{"compound": "Cu₂Ta₃", "space_group": "I4/mmm", "method": "hybrid DFT (HSE06)", "remark": "without LO-TO splitting", "highest zone-center phonon frequency [cm-1]": 199}
{"compound": "Ba₃HfO₉Sn₂", "space_group": "P3̄m1", "method": "DFT (r2SCAN)", "static dielectric constant": 20.9}
{"compound": "Cl₆K₂NaNp", "space_group": "P2₁/c", "method": "r2SCAN+U", "computed band gap [eV]": 2.85}
{"compound": "chalcopyrite silver aluminium selenide", "space_group": "I4̄2d", "system": "Al_Se defect", "method": "DD-RSH-CAM", "transition level above valence band (0/-1) [eV]": 2.08, "transition level below conduction band (0/-1) [eV]": 0.84}
{"compound": "Cl₇Sb₂Tl", "space_group": "P1̄", "method": "r2SCAN+rVV10", "field gradient Vzz (Tl) [×10²¹ V/m²]": 4.06, "field gradient's asymmetry (Tl)": 1}
{"compound": "BiSb₇Te₁₂", "space_group": "C2/m", "method": "r2SCAN+rVV10", "vibrational free energy (50 K) [meV/atom]": 14, "vibrational free energy (100 K) [meV/atom]": 5, "vibrational free energy (200 K) [meV/atom]": -28, "vibrational free energy (298 K) [meV/atom]": -73, "vibrational free energy (600 K) [meV/atom]": -256, "vibrational free energy (1000 K) [meV/atom]": -560}
{"compound": "Ba₂LaO₆Ta", "space_group": "R3̄", "system": "+2.4% biaxial strain parallel to (101̄0)", "method": "hybrid DFT (HSE06)", "lattice constant c [Å]": 15.15, "density [g/cm³]": 6.992, "mean distance to the nearest neighbour [Å]": 2.191, "shortest distance from Ba to its first shell of neighbours [Å]": 2.746, "longest distance from Ba to its first shell of neighbours [Å]": 2.783, "strain normal to the (10-10) plane [%]": -2.873}
{"compound": "Br₂Li₄NNa (112̄0)", "space_group": "R3̄m", "system": "3.8-Å-thick slab", "method": "MGGAC", "surface electron affinity [eV]": 1.40}
{"compound": "Ge₃SeSn₂Te₄", "space_group": "R3m", "method": "rev-vdW-DF2", "formation energy [eV/atom]": -0.24}
{"compound": "BaNaO₇ScSi₂", "space_group": "P2₁/m", "method": "DFT (r2SCAN)", "hole mass (along b) [m_e]": 1.8, "hole mass (at 9° from [101]) [m_e]": 3.5, "hole mass (at 6° from [10−1]) [m_e]": 5.1}
{"compound": "LaCoAl5", "space_group": "P4/mmm", "method": "DFT (r2SCAN)", "wavelength (dip in reflectance) [nm]": 660, "reflectance (dip in reflectance) [%]": 46}
{"compound": "BiPSr₃", "space_group": "Pnma", "method": "r2SCAN+rVV10", "mean on site force constant (Sr) [N/m]": 64, "mean on site force constant (Bi) [N/m]": 53, "mean on site force constant (P) [N/m]": 97}
{"compound": "Ga₃SrY", "space_group": "Cmcm", "method": "DFT (r2SCAN)", "states at the Fermi level per eV per atom of its element (Sr 4d)": 0.40, "states at the Fermi level per eV per atom of its element (Y 4d)": 0.75, "states at the Fermi level per eV per atom of its element (Ga 4s)": 0.011, "states at the Fermi level per eV per atom of its element (Ga 4p)": 0.27}
{"compound": "CaH₆LaNa", "space_group": "P3", "method": "hybrid DFT (HSE06)", "computed band gap [eV]": 4.12}
{"compound": "GeNbNi", "space_group": "Pnma", "method": "DFT (r2SCAN)", "remark": "without LO-TO splitting", "highest zone-center phonon frequency [cm-1]": 304}
{"compound": "NiTaZr₂", "space_group": "P4/mmm", "method": "DFT (r2SCAN)", "volume [Å³/atom]": 18.4}